With r2SCAN+rVV10, we obtain for SnO in Pmn2_1 (strained +3.6% in shear between [100] and [001]) a lowest optical-branch frequency at the BZ center (negative for an imaginary mode) of 102.8 1/cm.

Calculations on the (1 0 1) Ni5ZrSc4 surface in P4/mmm (12.2-Å-thick slab) with HSE12s yield a density of states N(E) averaged over approximately EF ± 0.2 eV of 0.571 states/eV per atom.

Calculations on Ba2As2O7 in P-1 with r2SCAN shifted to the HSE06 gap yield a refractive index at 589 nm for light polarized at 42° to a of 1.74, a refractive index at 589 nm in a direction 47° from the b axis of 1.74 and a n (λ = 589 nm, E at 17° to c) of 1.76.

With r2SCAN, we obtain for V2AgTlO6 in C2/c an electronic dielectric constant of 4.62, a lattice contribution to the permittivity ε_latt of 6.41, a refractive index of 2.15, a Δn of 0.139, a sub-gap reflectivity R of 0.133 and an optical polarizability of 20.3 Å³ per formula unit.

Calculations on Sr2Ge3O8 in C2/m with HSE06 yield a calculated energy band gap of 4.7 eV.

Calculations on the (0 1 0) TiZrN surface in Pmmn (10.3-Å-thick slab) with HSE06 yield a calculated energy band gap of 0.0 eV.

Calculations on Ti on Hf's site next to a vacancy of O in HfO2 in Pca21 with HSE06 yield a metastable (1+/0) level relative to the valence band maximum of 4.22 eV, a metastable (1+/0) level's depth below the conduction band minimum of 1.86 eV, a metastable (0/1-) level relative to the valence band maximum of 4.21 eV, a metastable (0/1-) level's depth below the conduction band minimum of 1.87 eV, a metastable (2-/3-) level relative to the valence band maximum of 5.61 eV and a metastable (2-/3-) level's depth below the conduction band minimum of 0.48 eV.

Calculations on a Ti atom occupying a Nb lattice site (Ti_Nb) in Nb2O14S3 in Pna2_1 (at (0.12, 0.62, 0.05), Wyckoff 4a) with DD-RSH-CAM yield a (3+/2+) level relative to the valence band maximum of 0.17 eV, a (3+/2+) level's depth below the conduction band minimum of 6.91 eV, a (0/1-) level relative to the valence band maximum of 3.38 eV and a (0/1-) level's depth below the conduction band minimum of 3.71 eV.

Calculations on KCO2H in Cmcm with HSE06 yield a calculated lowest direct band-gap energy E_dir of 6.218 eV.